Calculated properties

crystal  space group  case  method  Sommerfeld coefficient γ [mJ/(mol K²)]
Ni2Co2Fe  R3m, rhombohedral  +1.5% biaxial strain in the (0001) plane, other dimensions held  PBEsol+DMFT  83.45
Co4La2Ge3As  Amm2, orthorhombic  -  PBEsol+DMFT  66.84
VTa2Nb2  P-1  -  PBEsol+DMFT  20.490
ordered Zr0.5Ti0.5C  P-3m1, trigonal  -  PBEsol+DMFT  0.676
Ni3Cu  R-3m  -  PBEsol+DMFT  69.00
PtPdNbTi3  I4/mmm, tetragonal  -  PBEsol+DMFT  22.074
V2LaB2  I4/mmm, tetragonal  -  PBEsol+DMFT  12.425
AgCo7  Fmm2, orthorhombic  -  PBEsol+DMFT  158.32
TaW2Mo5  I4/mmm  -  PBEsol+DMFT  9.520
SnCo4  R-3m, rhombohedral  -  PBEsol+DMFT  124.00
TaMoS4  P-6m2, hexagonal  -1.5% uniaxial strain along [0001]  PBEsol+DMFT  5.916
AlRuHf4C2  P-6m2, hexagonal  -  PBEsol+DMFT  10.200
Na2Rh  Fm-3m  -  PBEsol+DMFT  94.47
Ni4Al  -  (001) film, about 7 Å thick, with In for the outermost Al  PBEsol+DMFT  37.455
AlNiY2  P4/mmm, tetragonal  -  PBEsol+DMFT  7.120
ZrMoS4  Pm  -1.5% biaxial strain in the (001) plane  PBEsol+DMFT  10.272
CuSrBr4  I4/mcm, tetragonal  -  PBEsol+DMFT  11.262
ZnRh2Ge  Fm-3m, cubic  -  PBEsol+DMFT  3.668
PdFeAs  P4/nmm, tetragonal  on the lattice of FePdP  PBEsol+DMFT  32.52
MoN  Pnma, orthorhombic  -  PBEsol+DMFT  1.960
Al2NbZr3C2  P-3m1, trigonal  -  PBEsol+DMFT  4.600
PdNb  P4/mmm, tetragonal  -  PBEsol+DMFT  4.566
RhTa5  Cmmm, orthorhombic  -  PBEsol+DMFT  10.878
RuY3Ba  Pmma, orthorhombic  (001)-oriented surface, 6.6 Å film  PBEsol+DMFT  19.185